At the DFT-r2SCAN level, ScNi4As2 (space group P42/mnm) shows a temperature coefficient of resistance (TCR) at 300 K of 0.37 % per K, a volume resistivity at 77 K of 5.4 micro-ohm cm, a 8 nm wire resistivity at 300 K along the best of three axes of 29 micro-ohm cm, a current-weighted electron mean free path at 300 K of 5.3 nm, a transport relaxation time τtr (Drude model, 300 K) of 16 fs and a Wiedemann–Franz electronic thermal conductivity at 300 K of 20 W/m·K.
At the DFT-r2SCAN level, PtZn3 (space group I4/mmm) shows a temperature coefficient of resistance (TCR) at 300 K of 0.35 % per K, a volume resistivity at 77 K of 2.0 micro-ohm cm, a 8 nm wire resistivity at 300 K along the best of three axes of 22 micro-ohm cm, a current-weighted electron mean free path at 300 K of 12 nm, a transport relaxation time τtr (Drude model, 300 K) of 11 fs and a Wiedemann–Franz electronic thermal conductivity at 300 K of 73 W/m·K.
At the DFT-r2SCAN level, ScSn2 (space group I41/amd) shows a temperature coefficient of resistance (TCR) at 300 K of 0.35 % per K, a volume resistivity at 77 K of 5.4 micro-ohm cm, a 8 nm wire resistivity at 300 K along the best of three axes of 40 micro-ohm cm, a current-weighted electron mean free path at 300 K of 6.1 nm, a transport relaxation time τtr (Drude model, 300 K) of 8.5 fs and a Wiedemann–Franz electronic thermal conductivity at 300 K of 24 W/m·K.
According to DFT-r2SCAN, HoPtAs (space group P63/mmc) has a temperature coefficient of resistance (TCR) at 300 K of 0.35 % per K, a volume resistivity at 77 K of 9.4 micro-ohm cm, a 8 nm wire resistivity at 300 K along the best of three axes of 51 micro-ohm cm, a current-weighted electron mean free path at 300 K of 8.7 nm, a transport relaxation time τtr (Drude model, 300 K) of 11 fs and a Wiedemann–Franz electronic thermal conductivity at 300 K of 16 W/m·K.
According to DFT-r2SCAN, Y3IrPt2Sn3 (space group P-62m) has a temperature coefficient of resistance (TCR) at 300 K of 0.35 % per K, a volume resistivity at 77 K of 3.7 micro-ohm cm, a 8 nm wire resistivity at 300 K along the best of three axes of 20 micro-ohm cm, a current-weighted electron mean free path at 300 K of 10 nm, a transport relaxation time τtr (Drude model, 300 K) of 18 fs and a Wiedemann–Franz electronic thermal conductivity at 300 K of 36 W/m·K.
According to DFT-r2SCAN, rhombohedral nickel carbide has a temperature coefficient of resistance (TCR) at 300 K of 0.38 % per K, a volume resistivity at 77 K of 3.9 micro-ohm cm, a 8 nm wire resistivity at 300 K along the best of three axes of 30 micro-ohm cm, a current-weighted electron mean free path at 300 K of 4.4 nm, a transport relaxation time τtr (Drude model, 300 K) of 13 fs and a Wiedemann–Franz electronic thermal conductivity at 300 K of 26 W/m·K.
At the PBEsol + SOC level, LaPtAuGa2 (space group P4/nmm) shows a temperature coefficient of resistance (TCR) at 300 K of 0.34 % per K, a volume resistivity at 77 K of 11 micro-ohm cm, a 8 nm wire resistivity at 300 K along the best of three axes of 48 micro-ohm cm, a current-weighted electron mean free path at 300 K of 2.9 nm, a transport relaxation time τtr (Drude model, 300 K) of 5.4 fs and a Wiedemann–Franz electronic thermal conductivity at 300 K of 14 W/m·K.
According to DFT-r2SCAN, Hf2Nb2Zn (space group I4/mmm) has a temperature coefficient of resistance (TCR) at 300 K of 0.35 % per K, a volume resistivity at 77 K of 6.3 micro-ohm cm, a 8 nm wire resistivity at 300 K along the best of three axes of 34 micro-ohm cm, a current-weighted electron mean free path at 300 K of 2.5 nm, a transport relaxation time τtr (Drude model, 300 K) of 5.0 fs and a Wiedemann–Franz electronic thermal conductivity at 300 K of 20 W/m·K.
At the DFT-r2SCAN level, ScRhSi2 (space group Pnma) shows a temperature coefficient of resistance (TCR) at 300 K of 0.40 % per K, a volume resistivity at 77 K of 4.3 micro-ohm cm, a 8 nm wire resistivity at 300 K along the best of three axes of 40 micro-ohm cm, a current-weighted electron mean free path at 300 K of 9.7 nm, a transport relaxation time τtr (Drude model, 300 K) of 18 fs and a Wiedemann–Franz electronic thermal conductivity at 300 K of 18 W/m·K.
At the DFT-r2SCAN level, Y3RhZn2 (space group Cmmm) shows a temperature coefficient of resistance (TCR) at 300 K of 0.35 % per K, a volume resistivity at 77 K of 7.9 micro-ohm cm, a 8 nm wire resistivity at 300 K along the best of three axes of 58 micro-ohm cm, a current-weighted electron mean free path at 300 K of 4.9 nm, a transport relaxation time τtr (Drude model, 300 K) of 10 fs and a Wiedemann–Franz electronic thermal conductivity at 300 K of 18 W/m·K.
At the DFT-r2SCAN level, tetragonal tin monophosphide shows a temperature coefficient of resistance (TCR) at 300 K of 0.38 % per K, a volume resistivity at 77 K of 1.1 micro-ohm cm, a 8 nm wire resistivity at 300 K along the best of three axes of 17 micro-ohm cm, a current-weighted electron mean free path at 300 K of 15 nm, a transport relaxation time τtr (Drude model, 300 K) of 10 fs and a Wiedemann–Franz electronic thermal conductivity at 300 K of 86 W/m·K.
According to PBEsol + SOC, HfTi2N3 (space group Immm) has a temperature coefficient of resistance (TCR) at 300 K of 0.42 % per K, a volume resistivity at 77 K of 1.7 micro-ohm cm, a 8 nm wire resistivity at 300 K along the best of three axes of 22 micro-ohm cm, a current-weighted electron mean free path at 300 K of 4.1 nm, a transport relaxation time τtr (Drude model, 300 K) of 5.3 fs and a Wiedemann–Franz electronic thermal conductivity at 300 K of 40 W/m·K.
According to DFT-r2SCAN, Hf (space group P63/mmc) has a temperature coefficient of resistance (TCR) at 300 K of 0.34 % per K, a volume resistivity at 77 K of 11 micro-ohm cm, a 8 nm wire resistivity at 300 K along the best of three axes of 64 micro-ohm cm, a current-weighted electron mean free path at 300 K of 2.2 nm, a transport relaxation time τtr (Drude model, 300 K) of 4.9 fs and a Wiedemann–Franz electronic thermal conductivity at 300 K of 14 W/m·K.
According to DFT-r2SCAN, LaNi2In (space group Pmma) has a temperature coefficient of resistance (TCR) at 300 K of 0.35 % per K, a volume resistivity at 77 K of 6.7 micro-ohm cm, a 8 nm wire resistivity at 300 K along the best of three axes of 45 micro-ohm cm, a current-weighted electron mean free path at 300 K of 6.0 nm, a transport relaxation time τtr (Drude model, 300 K) of 11 fs and a Wiedemann–Franz electronic thermal conductivity at 300 K of 22 W/m·K.
According to PBEsol + SOC, Pt5ZnP (space group P4/mmm) has a temperature coefficient of resistance (TCR) at 300 K of 0.35 % per K, a volume resistivity at 77 K of 5.2 micro-ohm cm, a 8 nm wire resistivity at 300 K along the best of three axes of 42 micro-ohm cm, a current-weighted electron mean free path at 300 K of 7.1 nm, a transport relaxation time τtr (Drude model, 300 K) of 13 fs and a Wiedemann–Franz electronic thermal conductivity at 300 K of 27 W/m·K.
At the DFT-r2SCAN level, Pd3S (space group Cmcm) shows a temperature coefficient of resistance (TCR) at 300 K of 0.36 % per K, a volume resistivity at 77 K of 5.4 micro-ohm cm, a 8 nm wire resistivity at 300 K along the best of three axes of 36 micro-ohm cm, a current-weighted electron mean free path at 300 K of 11 nm, a transport relaxation time τtr (Drude model, 300 K) of 21 fs and a Wiedemann–Franz electronic thermal conductivity at 300 K of 24 W/m·K.